Q: What does HSE06 + spin-orbit coupling give for p-type conduction in Ga₃AsS₃ (space group Cm)?
A: The S at carrier concentration 1e+18 cm⁻³ and T = 600 K is 625 uV/K, the S at carrier concentration 1e+19 cm⁻³ and T = 600 K is 427 uV/K, the S at carrier concentration 1e+20 cm⁻³ and T = 600 K is 233 uV/K and the S at carrier concentration 1e+21 cm⁻³ and T = 600 K is 59 uV/K.

Task: estimate the r2SCAN+U+rVV10 result for VCl₄ (space group P-1).
Answer: G 5.4 GPa, tensile modulus 13.4 GPa, lateral contraction ratio ν 0.24, theoretical density 2.29 g/cm^3, bulk modulus of elasticity 8.6 GPa and universal anisotropic index 0.19

Task: estimate the r2SCAN+rVV10 result for a film of monoclinic Ga₂O₃(100) on ZnFe₂O₄(100).
Answer: ideal work of separation 1.26 J/m^2, shortest film–substrate distance 1.87 angstrom and interfacial dipole energy -0.20 eV

Q: What does r2SCAN+U give for CaMnGe₂O₇ (space group C2)?
A: The elastic stiffness C11 is 250 GPa, the elastic stiffness C12 is 75.0 GPa, the elastic stiffness C13 is 112 GPa, the elastic stiffness C22 is 159 GPa, the elastic stiffness C23 is 111 GPa and the elastic stiffness C33 is 244 GPa.

Task: estimate the r2SCAN+rVV10 shifted to the HSE06 gap result for C₁₂H₈N₄O₉ (space group P-1).
Answer: index of refraction at 43° to the b-axis for a wavelength of 589 nm 1.70, n(589 nm) at 39° from the a axis 1.97 and refractive index at 589 nm at 37° to the c axis 2.23

Q: What does r2SCAN+rVV10 give for BaGa4Se7 (space group Pc)?
A: The hole mass 7° off the a-axis is 0.41 m_0, the hole mass 7° off the ab-plane normal is 2.6 m_0 and the hole effective mass along the b axis is 3.5 m_0.

Q: What does r2SCAN+U shifted to the HSE06 gap give for Cs₂CoSiO₄ (space group Cmc2₁)?
A: The index of refraction along a at a wavelength of 589 nm is 1.74, the RI at 589 nm (along b) is 1.73 and the refractive index for 589 nm light polarised parallel to the c-axis is 1.74.

Q: What does r2SCAN+D3(BJ) give for a 2D sheet of Pt₃TeS₅ (space group Cm) (1 layer)?
A: The cleavage energy is 0.4 J/m^2.

Q: What does DFT (r2SCAN) give for C49-TiSi2 on Si(111), with segregated C?
A: The interface energy per unit area is 1.41 J/m^2.

Q: What does DFT (r2SCAN) give for ZrTi₂Ni₃PdAs₄ (space group Pm)?
A: The maximum ρλ over the transport axes is 114 ×10⁻¹⁶ Ω m².

Task: estimate the PET-OMAD-S (machine-learned potential) result for RuPt (space group P4/mmm) (+1.12% shear strain between [001] and [100]).
Answer: frequency of the lowest Γ-point optical mode (negative values denote imaginary frequencies) 161.8 cm-1

Q: What does r2SCAN with HSE06 band edges give for P_{Si} in low clinoenstatite MgSiO₃ (site 4e at 0.05 0.16 0.82, in the growth that favours it most)?
A: The formation energy (charge +1, Fermi level at VBM) is -2.81 eV, the formation energy (charge 0, Fermi level at VBM) is 2.55 eV and the formation energy (charge -1, Fermi level at VBM) is 6.95 eV.

Task: estimate the DFT (r2SCAN) result for Ag2MnGeSe4 (space group I-4).
Answer: enthalpy of formation -0.4 eV/atom

Q: What does DFT (r2SCAN) give for Cs2ZnOs(CN)6 (space group Fm-3m)?
A: The enthalpy of formation is -0.3 eV/atom.

Task: estimate the r2SCAN+rVV10 result for AlOF (space group Pmmn).
Answer: enthalpy of formation -3.5 eV/atom

Task: estimate the r2SCAN+U result for K4CuSi2O7 (space group P-1).
Answer: d_NN(Si–O) 1.59 angstrom, d_NN(Cu–O) 1.96 angstrom and d_NN(K–O) 2.65 angstrom

Task: estimate the DFT (r2SCAN) result for Y₂Rh₆B (space group Fm-3m).
Answer: position of the reflectivity dip 610 nm and R_min at the reflectivity dip 38 %

Q: What does r2SCAN+rVV10 give for melt-quenched amorphous TiGeAlOx (Ti:Ge:Al = 49:34:17) (remark: a learned potential made the glass)?
A: The electronic dielectric constant is 3.96 and the zero-frequency dielectric constant is 14.2.

Task: estimate the DFT (r2SCAN) result for RaGa2As2O7 (space group R32).
Answer: calculated bandgap energy 4.6 eV

Task: estimate the DFT (r2SCAN) result for Sc₆AsTe₃Se₂ (space group C2/m) (remark: metallic, and in good metals electrons carry most of the heat).
Answer: B/G 1.73, longitudinal speed of sound 5.00 km/s, transverse speed of sound 2.86 km/s, mean acoustic wave velocity 3.18 km/s, T_D 333 K and minimal lattice thermal conductivity (k_min) 0.74 W m⁻¹ K⁻¹

Q: What does r2SCAN+SOC give for Sc8Pt4Cu2ZnCd (space group P2/m)?
A: The calculated bandgap energy is 0.0 eV.

Task: estimate the DFT (r2SCAN) result for FrAu₃ (space group C2/m).
Answer: enthalpy of formation -0.2 eV/atom

Task: estimate the hybrid DFT (HSE06) result for Mg2Mo3O8 (space group P63mc).
Answer: ε_∞ 6.24, index of refraction 2.50, birefringence 0.950, reflectivity below the band gap 0.183 and α_e 22.6 Å³ per formula unit

Task: estimate the DFT (r2SCAN) result for LaPdCd₂ (space group Cmcm) (remark: metallic, and in good metals electrons carry most of the heat).
Answer: B/G 2.70, longitudinal speed of sound 3.66 km/s, transverse speed of sound 1.82 km/s, mean acoustic wave velocity 2.04 km/s, T_D 213 K and minimal lattice thermal conductivity (k_min) 0.50 W m⁻¹ K⁻¹